DFT results

Compound & Symmetry & Theory & Result \\
\hline
Cs2W2O7 & P21/c & r²SCAN & nearest neighbours (W–O) 1.77 Å; nearest neighbours (Cs–O) 2.90 Å \\
YMg$_2$Au$_3$ & P$\bar{3}$m1, #164 & r²SCAN & nearest neighbours (Mg–Au) 2.74 Å; nearest neighbours (Y–Au) 2.96 Å \\
NbMn4Ni15 & P4/mmm & r²SCAN & nearest neighbours (Mn–Ni) 2.49 Å; nearest neighbours (Ni–Ni) 2.50 Å; nearest neighbours (Nb–Ni) 2.53 Å \\
RbUIrO$_6$ & Imma, #74 & r²SCAN & nearest neighbours (Ir–O) 1.85 Å; nearest neighbours (U–O) 2.05 Å; nearest neighbours (Rb–O) 3.28 Å \\
Na3HoCl6 & P2_1/c & r2SCAN+rVV10 & nearest neighbours (Ho–Cl) 2.60 Å; nearest neighbours (Na–Cl) 2.69 Å \\
FeNiSi & Pnma, #62 & r²SCAN & nearest neighbours (Ni–Si) 2.25 Å; nearest neighbours (Fe–Si) 2.40 Å \\
Sr$_4$PbPt$_4$O$_{11}$ & P$\bar{1}$, #2 & r²SCAN & nearest neighbours (Pt–O) 1.98 Å; nearest neighbours (Pb–O) 2.23 Å; nearest neighbours (Sr–O) 2.53 Å \\
Ni$_5$P$_6$TeO$_{24}$ & R3, #146 & r2SCAN+U & nearest neighbours (P–O) 1.49 Å; nearest neighbours (Te–O) 1.88 Å; nearest neighbours (Ni–O) 1.92 Å \\
Tl2PtBr4Cl2 & C2/m & r2SCAN+rVV10 & nearest neighbours (Pt–Cl) 2.33 Å; nearest neighbours (Pt–Br) 2.48 Å; nearest neighbours (Tl–Cl) 3.31 Å \\
Mg3CrAu12 & P4/mmm & r²SCAN & nearest neighbours (Au–Au) 2.89 Å; nearest neighbours (Cr–Au) 2.89 Å; nearest neighbours (Mg–Au) 2.89 Å \\
BaNi2Al2 & P4/nmm & r²SCAN & nearest neighbours (Ni–Al) 2.34 Å; nearest neighbours (Ba–Ni) 3.39 Å \\
AuGaSn & P4/nmm, #129 & r²SCAN & nearest neighbours (Au–Ga) 2.66 Å; nearest neighbours (Au–Sn) 2.91 Å \\
Ba5Mg3 & P4/mmm & r²SCAN & nearest neighbours (Ba–Mg) 3.77 Å \\
ZrCoZnAl & F-43m & r²SCAN & nearest neighbours (Co–Al) 2.69 Å; nearest neighbours (Zr–Co) 2.69 Å; nearest neighbours (Zr–Zn) 2.69 Å \\
CuMg$_{14}$ZnO$_{16}$ & Pmmm, #47 & r²SCAN & nearest neighbours (Cu–O) 2.02 Å; nearest neighbours (Mg–O) 2.03 Å; nearest neighbours (Zn–O) 2.10 Å \\
Ca$_2$RhO$_4$ & Pbam, #55 & r²SCAN & nearest neighbours (Rh–O) 1.99 Å; nearest neighbours (Ca–O) 2.29 Å \\